Formula & Symmetry & Method & Remark & Result \\
\hline
BiFeSe & Pbca, no. 61 & DFT (r2SCAN) & - & C44 23.0 GPa; C55 25.2 GPa; C66 31.0 GPa \\
HfTa₅C₄ & C2/m, no. 12 & DFT (r2SCAN) & - & C11 476 GPa; C12 134 GPa; C13 173 GPa; C22 506 GPa; C23 169 GPa; C33 438 GPa \\
C₆N₂Se₂S₂Cl₂ & P2₁/c, no. 14 & r2SCAN+rVV10 & - & C11 50.5 GPa; C12 20.1 GPa; C13 8.4 GPa; C22 22.3 GPa; C23 8.6 GPa; C33 46.9 GPa \\
SrNiIO₆ & C2, no. 5 & DFT (r2SCAN) & - & C11 211 GPa; C12 89.5 GPa; C13 58.1 GPa; C22 223 GPa; C23 57.5 GPa; C33 126 GPa \\
PbPd(IO₃)₄ & P1, no. 1 & DFT (r2SCAN) & - & C24 2.5 GPa; C25 0.6 GPa; C26 -2.8 GPa; C34 1.6 GPa; C35 5.0 GPa; C36 -1.7 GPa \\
Sm3Co3Ga & Cmcm & DFT (r2SCAN) & - & C44 24.1 GPa; C55 16.6 GPa; C66 23.4 GPa \\
Na₃MoN₃ & Cc, no. 9 & DFT (r2SCAN) & - & C46 4.9 GPa \\
Ba₂Cu₂RhF₁₂ & P-1, no. 2 & DFT (r2SCAN) & - & C44 30.7 GPa; C55 34.8 GPa; C66 24.5 GPa; C14 -1.4 GPa; C15 8.7 GPa; C16 2.2 GPa \\
Cs₃Sb₂(NO₃)₃F₆ & C2/c, no. 15 & DFT (r2SCAN) & - & C11 23.8 GPa; C12 10.2 GPa; C13 8.7 GPa; C22 28.5 GPa; C23 12.6 GPa; C33 25.7 GPa \\
Sc₄AuAl₃ & P4/mmm, no. 123 & DFT (r2SCAN) & - & C11 106 GPa; C12 82.9 GPa; C13 76.9 GPa; C33 107 GPa; C44 78.6 GPa; C66 77.0 GPa \\
barium metavanadate & C2/m, no. 12 & DFT (r2SCAN) & elastically unstable & C44 44.4 GPa; C55 37.0 GPa; C66 11.3 GPa; C15 -16.5 GPa; C25 1.8 GPa; C35 -20.2 GPa \\
Li13Sn5 & P-3m1 & DFT (r2SCAN) & - & C11 77.8 GPa; C12 15.4 GPa; C13 -4.2 GPa; C33 109 GPa; C44 21.2 GPa; C14 -14.2 GPa \\
SrLaZnGa & F-43m, no. 216 & DFT (r2SCAN) & - & C11 70.7 GPa; C12 28.5 GPa; C44 30.7 GPa \\
LaAgTe₂ & P2₁/c, no. 14 & r2SCAN+rVV10 & - & C44 27.9 GPa; C55 21.0 GPa; C66 26.9 GPa; C15 5.6 GPa; C25 2.6 GPa; C35 2.6 GPa \\
BaCaMgSbP & Cmc2₁, no. 36 & r2SCAN+rVV10 & - & C11 90.3 GPa; C12 33.9 GPa; C13 28.3 GPa; C22 61.3 GPa; C23 26.5 GPa; C33 54.8 GPa \\
TiPd₂ & Immm, no. 71 & DFT (r2SCAN) & - & C11 213 GPa; C12 180 GPa; C13 127 GPa; C22 229 GPa; C23 159 GPa; C33 247 GPa \\